Formula; Space group; Theory; Unscreened free-carrier plasma energy ħω_p [eV]; Smallest eigenvalue of the unscreened plasma frequency tensor [eV]; Energy of the lowest plasmon mode [eV]; Localized surface plasmon resonance quality factor −ε_1/ε_2 at 633 nm; Fraction of incident sunlight absorbed by an opaque specimen [%]; T_vis of a 10 nm film [%]
Ba₂Zn₅Ge; Cmcm; r²SCAN; 2.41; 2.12; 10.49; 0.42; 40; 30
SrMgIn₆; P4/mmm; r²SCAN; 5.24; 4.80; 10.98; 0.62; 29; 19